Simulation summary

Compound; Symmetry; Case; Functional; Result
wurtzite MgSe; P63mc; Ir substituting for Mg, 4.17% Ir; HSE06; "lattice parameter a 4.222 Å; cell parameter along the c axis 6.815 Å; mean dopant-site bond length (CN = 4) 2.521 Å; change in cell volume per atom -0.307 %"
Cu5Au5Sn2; No. 3; at 5 GPa; r²SCAN; "lattice parameter a 5.353 Å; unit cell dimension b 4.652 Å; cell parameter along the c axis 7.398 Å; crystallographic density Dx 13.92 g/cc; average nearest-neighbor distance 2.681 Å; distance from tin to the closest atom in its first coordination shell 2.678 Å"
Cs3PS3; No. 160; +0.75% uniaxial strain along [1-100]; r²SCAN; "lattice parameter a 10.95 Å; cell parameter along the c axis 7.009 Å; crystallographic density Dx 3.615 g/cc; average nearest-neighbor distance 2.699 Å; distance from cesium to the closest atom in its first coordination shell 3.464 Å; longest Cs bond length in the first coordination shell 4.414 Å"
BaIr2In9; No. 191; zinc substitutional on indium (10-fold site), 1 in 18; r²SCAN; "lattice parameter a 8.909 Å; cell parameter along the c axis 4.273 Å; mean dopant-site bond length (CN = 10) 3.037 Å; change in cell volume per atom -1.240 %"